Calculated properties

1. rock-salt zirconium(IV) carbide: RPBE unit-cell volume (Z = 4) 106.0 Å³, volume per atom 13.25 Å³
2. Ni3GaN (Pm-3m): DFT-HSE06 unit-cell volume 52.25 Å³, number of formula units Z 1